When MoCr5AlGa in Pmm2, #25 is calculated with PET-MAD-S 1.6 (machine-learned potential), the cell volume V is 99.46 Å³ and the number of formula units Z is 1.
When Al5P4As in Cm, #8 is calculated with HSE06, the unit cell volume is 419.5 Å³ and the number of atoms in the cell is 20.
When BaPAs in P21/m, #11 is calculated with LDA (remark: doubtful: it relaxed to a cell whose proportions differ from the given one's by over 8%), the cell volume (Z = 2) is 155.0 Å³ and the volume per atom is 25.84 Å³.
We ran r2SCAN+rVV10 on CsKC8 in P-3m1, #164 and found that its unit cell volume is 420.4 Å³, its number of atoms in the cell is 20 and its volume per atom is 21.02 Å³.
When Sc2Fe3Ru in P63/mmc is calculated with r2SCAN+rVV10, the unit-cell volume (Z = 2) is 179.6 Å³.
We ran LDA on Pb2BiTaO6 in P4/mmm and found that its volume of the unit cell (10 atoms) is 146.4 Å³.
We ran r2SCAN+U on Rb2UI4Br2 in C2/m, #12 and found that its volume of the conventional unit cell is 779.8 Å³, its number of formula units Z is 2 and its volume per atom is 43.32 Å³.
When PbS2O7 in C2/c, #15 is calculated with PBE, the unit-cell volume (40 atoms) is 770.8 Å³.